{"formula": "Cr3SnN", "sg": "P-4m2", "xc": "r2SCAN", "sum of the 0 K compliance matrix elements S11 and S12 [1/TPa]": 5.02, "elastic compliance S13 at 0 K [1/TPa]": -1.72, "elastic compliance S33 at 0 K [1/TPa]": 5.92}